First-principles data

formula & space group & theory & remark & result \\
\hline
K$_{2}$PdF$_{6}$ & No. 225 & SCAN+rVV10 & - & cell volume 524.6 Å³; number of formula units Z 4 \\
In2AlN3 & I4/mmm & r2SCAN-L & - & unit cell volume (12 atoms) 137.6 Å³ \\
Zr$_{3}$Rh$_{2}$PdAlIn$_{2}$ & No. 38 & PBEsol & - & unit-cell volume 325.5 Å³; number of formula units Z 2 \\
Li$_{2}$ZnGe & No. 63 & SevenNet-0 (machine-learned potential) & - & unit cell volume (Z = 4) 272.2 Å³ \\
Ca$_{2}$CuO$_{2}$Cl$_{2}$ & No. 139 & PBEsol & - & cell volume V 218.6 Å³; number of formula units Z 2 \\
Se & No. 20 & r2SCAN+D3(BJ) & doubtful: it relaxed to a cell whose proportions differ from the given one's by over 8% & cell volume V (8 atoms) 231.5 Å³ \\
Ag$_{2}$POF$_{5}$ & No. 44 & SevenNet-0+D3(BJ) (machine-learned potential) & - & cell volume 290.3 Å³; number of atoms in the cell 18 \\
Cd$_{2}$Hg$_{2}$SSe$_{2}$Te & No. 38 & vdW-DF-C09 & - & volume of the unit cell 470.7 Å³; number of formula units Z 2 \\
PbHfO$_{3}$ & No. 55 & revTPSS & - & unit cell volume 563.2 Å³; number of atoms in the cell 40 \\
HfSiSe & No. 129 & PBEsol & - & unit-cell volume 105.2 Å³; number of formula units Z 2 \\
TiWN$_{2}$ & No. 166 & MACE-MPA-0 (machine-learned potential) & - & unit cell volume (hexagonal axes, 12 atoms) 118.3 Å³ \\
Y$_{2}$SnGe & No. 6 & MACE-MPA-0 (machine-learned potential) & - & unit cell volume 101.6 Å³; number of atoms in the cell 4 \\
Cs2AgRhF6 & Fm-3m & HSE06 & - & volume of the conventional unit cell (40 atoms) 717.8 Å³; volume per atom 17.94 Å³ \\
Ba$_{3}$AgZnP$_{3}$ & No. 11 & r2SCAN+rVV10 & - & volume of the unit cell 446.9 Å³; number of formula units Z 2 \\
LiNaAg$_{2}$O$_{2}$ & No. 15 & PBE & - & conventional cell volume 354.9 Å³; number of atoms in the cell 24 \\
InGa$_{4}$Al$_{2}$Sb$_{7}$ & No. 160 & PBEsol & - & cell volume (hexagonal axes) 1246 Å³; number of formula units Z 3 \\
Cs$_{3}$KLi$_{2}$P$_{2}$ & No. 6 & vdW-DF & - & volume of the unit cell 286.0 Å³; number of atoms in the cell 8 \\
SrCoAs$_{2}$O$_{7}$ & No. 14 & r2SCAN+U & - & volume of the unit cell (44 atoms) 608.1 Å³ \\
InAsS4 & I-4 & PBEsol & - & conventional cell volume 301.4 Å³; number of formula units Z 2; volume per atom 25.12 Å³ \\
NbNi$_{2}$Zn$_{3}$ & No. 123 & AM05 & - & cell volume 76.90 Å³; number of formula units Z 1; volume per atom 12.82 Å³ \\
LiCuPO$_{4}$ & No. 148 & PET-OMat-S (machine-learned potential) & not the ground state & cell volume V (hexagonal axes) 482.1 Å³; number of formula units Z 6 \\
wurtzstannite Cu2ZnGeS4 & - & HSE06 & - & conventional cell volume 302.9 Å³; number of formula units Z 2 \\
Ba$_{2}$HfO$_{4}$ & No. 139 & HSE06 & doubtful: two programs disagree under PBEsol & cell volume V (Z = 2) 231.2 Å³ \\
FePt$_{2}$ & No. 164 & rVV10 & - & volume of the conventional unit cell 45.57 Å³; number of formula units Z 1; volume per atom 15.19 Å³ \\